First-principles data

Within r2SCAN, Sr2RhCu (Amm2) is found to have an average net Bader charge per Sr atom of 1.24 e, an average net Bader charge per Rh atom of -1.58 e and an average net Bader charge per Cu atom of -0.90 e. The 193Ir Mössbauer resonance in Sr2Ir3CuGe4 (P-4m2) was studied in r2SCAN, where its ⟨δ⟩ relative to Ir metal equals 0.59 mm/s. InGa3S4 (P21/m) (temperature: 300) was studied in Boltzmann equation in r2SCAN+rVV10, where its mean κ_lat at T = 300 K obtained by solving the phonon Boltzmann equation with r2SCAN force constants equals 6.68 W m-1 K-1, its vdW-corrected r2SCAN phonon thermal conductivity κ_ph in the direction of poorest heat conduction at 300 K equals 2.00 W m-1 K-1, its ratio of the largest to the smallest principal lattice thermal conductivity at 300 K in r2SCAN with van der Waals interactions equals 6.9, its mean relative phonon linewidth at 300 K (dispersion-corrected r2SCAN) equals 0.8 % and its wave-like tunneling fraction of the lattice thermal conductivity at 300 K from the Boltzmann transport equation with r2SCAN equals 2.00 %. Sb3GaP4 (P3m1) was studied in HISS+SOC, where its electron effective mass equals 0.43 m_0.